First-principles data

tetragonal AlGeRe (#107), element: Ge | PBEsol, harmonic, at constant volume | vibrational heat capacity at 298 K from PBEsol harmonic phonon calculations: 67.2 J/(mol K)
cubic AcH3Rh (#221) | PBEsol, harmonic, at constant volume | vibrational heat capacity at 298 K from PBEsol harmonic phonon calculations: 75.5 J/(mol K)
tetragonal BBeIr2Lu (#107), element: Ir | PBEsol, harmonic, at constant volume | vibrational heat capacity at 298 K from PBEsol harmonic phonon calculations: 104.0 J/(mol K)
orthorhombic GeSnY (#63), element: Sn | PBEsol, harmonic, at constant volume | vibrational heat capacity at 298 K from PBEsol harmonic phonon calculations: 72.3 J/(mol K)
SrCo2Al9 (P6/mmm), element: Al | PBEsol, harmonic, at constant volume | vibrational heat capacity at 298 K from PBEsol harmonic phonon calculations: 264 J/(mol K)
orthorhombic ClFHRb (#31) | PBEsol, harmonic, at constant volume | vibrational heat capacity at 298 K from PBEsol harmonic phonon calculations: 76.8 J/(mol K)
cubic OsRuSi2 (#225), element: Ru | PBEsol, harmonic, at constant volume | vibrational heat capacity at 298 K from PBEsol harmonic phonon calculations: 88.0 J/(mol K)
hexagonal PtTmZn4 (#194) | PBEsol, harmonic, at constant volume | vibrational heat capacity at 298 K from PBEsol harmonic phonon calculations: 144.0 J/(mol K)
cubic BiHgNa (#216) | PBEsol, harmonic, at constant volume | vibrational heat capacity at 298 K from PBEsol harmonic phonon calculations: 73.2 J/(mol K)
hexagonal U2V (#191) | PBEsol, harmonic, at constant volume | vibrational heat capacity at 298 K from PBEsol harmonic phonon calculations: 71.1 J/(mol K)
half-Heusler AuHoPb | PBEsol, harmonic, at constant volume | vibrational heat capacity at 298 K from PBEsol harmonic phonon calculations: 73.5 J/(mol K)
tetragonal Au2Si2Y (#139) | PBEsol, harmonic, at constant volume | vibrational heat capacity at 298 K from PBEsol harmonic phonon calculations: 115.5 J/(mol K)
orthorhombic NiSb4TbZr (#25), element: Ni | PBEsol, harmonic, at constant volume | vibrational heat capacity at 298 K from PBEsol harmonic phonon calculations: 168.0 J/(mol K)
orthorhombic PtReRh (#62), element: Pt | PBEsol, harmonic, at constant volume | vibrational heat capacity at 298 K from PBEsol harmonic phonon calculations: 71.1 J/(mol K)
tetragonal C2NbTa (#141) | PBEsol, harmonic, at constant volume | vibrational heat capacity at 298 K from PBEsol harmonic phonon calculations: 72.8 J/(mol K)
tetragonal AgTb2Zn (#123) | PBEsol, harmonic, at constant volume | vibrational heat capacity at 298 K from PBEsol harmonic phonon calculations: 98.0 J/(mol K)
tetragonal BGeY (#109), element: Ge | PBEsol, harmonic, at constant volume | vibrational heat capacity at 298 K from PBEsol harmonic phonon calculations: 63.6 J/(mol K)
rhombohedral BiCdHSr (#166), element: Sr | PBEsol, harmonic, at constant volume | vibrational heat capacity at 298 K from PBEsol harmonic phonon calculations: 83.2 J/(mol K)
tetragonal Ge2Hf2Pd (#139), element: Ge | PBEsol, harmonic, at constant volume | vibrational heat capacity at 298 K from PBEsol harmonic phonon calculations: 119.5 J/(mol K)
hexagonal BeLiSb (#186), element: Sb | PBEsol, harmonic, at constant volume | vibrational heat capacity at 298 K from PBEsol harmonic phonon calculations: 63.6 J/(mol K)
hexagonal AgSnTm (#189) | PBEsol, harmonic, at constant volume | vibrational heat capacity at 298 K from PBEsol harmonic phonon calculations: 72.9 J/(mol K)
tetragonal BaCu2O2 (#141) | PBEsol, harmonic, at constant volume | vibrational heat capacity at 298 K from PBEsol harmonic phonon calculations: 107.0 J/(mol K)
cubic Cl6Cu4SV (#216) | PBEsol, harmonic, at constant volume | vibrational heat capacity at 298 K from PBEsol harmonic phonon calculations: 278 J/(mol K)
hexagonal AgPSr (#194), element: Sr | PBEsol, harmonic, at constant volume | vibrational heat capacity at 298 K from PBEsol harmonic phonon calculations: 71.1 J/(mol K)